tetragonal PtFeV2N (space group P4/mmm, no. 123); r²SCAN; local magnetic moment on V: -0.71 μB; local magnetic moment on Fe: 2.64 μB; local magnetic moment on N: 0.07 μB
cubic In2Y6O (space group Fm-3m, no. 225); r²SCAN; local magnetic moment on Y: 0.18 μB; local magnetic moment on In: -0.06 μB; local magnetic moment on O: 0.03 μB
cubic RhCo3 (space group Pm-3m, no. 221); r²SCAN; local magnetic moment on Co: 2.12 μB; local magnetic moment on Rh: 0.87 μB
monoclinic NpNa2I8 (space group C2/m, no. 12); r²SCAN+rVV10; local magnetic moment on Np: 3.11 μB
Cs4PaSe4 (space group I-42m); r²SCAN+rVV10; local magnetic moment on Pa: 0.79 μB
hexagonal Ga3Mn2Ti3 (space group P-62m, no. 189); r²SCAN; local magnetic moment on Ti: -0.66 μB; local magnetic moment on Mn: 2.94 μB; local magnetic moment on Ga: 0.03 μB
monoclinic Fe2CaRbCl8 (space group C2/m, no. 12); r²SCAN+U+rVV10; local magnetic moment on Fe: 3.72 μB
orthorhombic GaScY (space group Pnma, no. 62); r²SCAN; local magnetic moment on Y: 0.25 μB; local magnetic moment on Sc: 0.28 μB; local magnetic moment on Ga: -0.06 μB
Mn2Fe3W(PO4)6 (space group R3); r²SCAN+U; local magnetic moment on W: -0.44 μB
orthorhombic InBa4O (space group Cmcm, no. 63); r²SCAN+rVV10; local magnetic moment on In: -0.06 μB
trigonal Cr2YO6 (space group P-31m, no. 162); r²SCAN+U; local magnetic moment on Cr: 1.60 μB; local magnetic moment on O: -0.14 μB
tetragonal NpBaRbO4 (space group I4mm, no. 107); r²SCAN; local magnetic moment on Np: 1.73 μB
orthorhombic Pd2Ni (space group Immm, no. 71); r²SCAN; local magnetic moment on Ni: 1.07 μB
monoclinic Ru2NiTlO8 (space group C2/m, no. 12); r²SCAN+U; local magnetic moment on Ni: -1.58 μB; local magnetic moment on Ru: 0.56 μB
monoclinic GaInBa3 (space group C2/m, no. 12); r²SCAN; local magnetic moment on Ga: 0.08 μB
VS2 (space group I-4m2); r²SCAN; local magnetic moment on V: 1.04 μB
rhombohedral Mn2SnP3O12 (space group R-3c, no. 167); r²SCAN+U; local magnetic moment on Mn: 3.78 μB
rhombohedral Pt3Ni6LaCa2 (space group R-3m, no. 166); r²SCAN; local magnetic moment on Ca: -0.04 μB; local magnetic moment on La: -0.04 μB; local magnetic moment on Ni: 0.47 μB
Heusler SnHfCo2 (space group Fm-3m, no. 225); r²SCAN; local magnetic moment on Co: 1.23 μB; local magnetic moment on Hf: -0.15 μB
rhombohedral Co15Fe2Y2 (space group R-3m, no. 166); r²SCAN; local magnetic moment on Y: -0.27 μB; local magnetic moment on Fe: 2.92 μB
tetragonal AgPt2Ti2 (space group P4/mbm, no. 127); r²SCAN; local magnetic moment on Ti: 0.17 μB
half-Heusler IrMnSb; r²SCAN; local magnetic moment on Mn: 3.80 μB; local magnetic moment on Ir: -0.16 μB; local magnetic moment on Sb: -0.09 μB
hexagonal GaIrFe (space group P-62m, no. 189); r²SCAN; local magnetic moment on Fe: 3.22 μB; local magnetic moment on Ga: -0.04 μB
orthorhombic Al2EuCeO6 (space group Imm2, no. 44); r²SCAN; local magnetic moment on Ce: -0.57 μB; local magnetic moment on Eu: 6.25 μB